DFT results

Compound & Space group & Functional & Conventional cell volume [Å³] & Number of formula units Z \\
\hline
Na2UTe2O10 & C2/m & r²SCAN & 418.5 & 2 \\